Calculated properties

We ran DFT-r2SCAN on Mg5PdAu2In2 (#127) and found that its lightness in the CIE L*a*b* color space is 93, its a* (CIELAB colour) is -1, its CIELAB b* (+ yellow, − blue) is 1 and its chroma C* is 2. When Sc2PtSn2 (#12) is calculated with DFT-r2SCAN, the lightness in the CIE L*a*b* color space is 76, the a* (CIELAB colour) is -1, the CIELAB b* (+ yellow, − blue) is 0.00 and the chroma C* is 1. When V3Ga (#63) is calculated with DFT-r2SCAN, the lightness in the CIE L*a*b* color space is 79, the a* (CIELAB colour) is 3, the CIELAB b* (+ yellow, − blue) is -1 and the chroma C* is 3. We ran DFT-r2SCAN on Sr4AgGa3 (#25) and found that its lightness in the CIE L*a*b* color space is 74, its a* (CIELAB colour) is 2, its CIELAB b* (+ yellow, − blue) is -1 and its chroma C* is 2. When BaZn2Sn2 (#139) is calculated with DFT-r2SCAN, the lightness in the CIE L*a*b* color space is 80, the a* (CIELAB colour) is 0.00, the CIELAB b* (+ yellow, − blue) is 1 and the chroma C* is 1. We ran DFT-r2SCAN on Ca12Pd6Bi (#204) and found that its lightness in the CIE L*a*b* color space is 74, its a* (CIELAB colour) is -7, its CIELAB b* (+ yellow, − blue) is -1 and its chroma C* is 7. We ran DFT-r2SCAN on La2PdCu4Ge3 (#115) and found that its lightness in the CIE L*a*b* color space is 77, its a* (CIELAB colour) is 0.00, its CIELAB b* (+ yellow, − blue) is 5 and its chroma C* is 5. When NbMn4In (F-43m) is calculated with DFT-r2SCAN, the lightness in the CIE L*a*b* color space is 82, the a* (CIELAB colour) is 1, the CIELAB b* (+ yellow, − blue) is 6 and the chroma C* is 6.